First-principles data

r2SCAN+rVV10 run on amorphous Al54Ba25Si16Sr5 oxide (remark: a learned potential made the glass) finished: average Al Born effective charge Z* = 2.57 e, average Ba Born effective charge Z* = 2.61 e, average O Born effective charge Z* = -1.84 e, average Si Born effective charge Z* = 3.05 e, average Sr Born effective charge Z* = 2.43 e
r2SCAN+rVV10 run on Si0.5Al0.35Sr0.15O1.41N0.17 glass (remark: a learned potential made the glass) finished: average Al Born effective charge Z* = 2.66 e, average N Born effective charge Z* = -2.02 e, average O Born effective charge Z* = -1.75 e, average Si Born effective charge Z* = 3.08 e, average Sr Born effective charge Z* = 2.45 e
r2SCAN+rVV10 run on SnO2-ZnO-Ga2O3-Al2O3 glass (molar ratio 64.4:22.6:7.9:5.1) (remark: a learned potential made the glass) finished: average Al Born effective charge Z* = 2.96 e, average Ga Born effective charge Z* = 2.95 e, average O Born effective charge Z* = -2.03 e, average Sn Born effective charge Z* = 4.03 e, average Zn Born effective charge Z* = 2.19 e
r2SCAN+rVV10 run on TiO2-La2O3 glass (molar ratio 68.4:31.6) (remark: a learned potential made the glass) finished: average La Born effective charge Z* = 4.31 e, average O Born effective charge Z* = -2.54 e, average Ti Born effective charge Z* = 4.60 e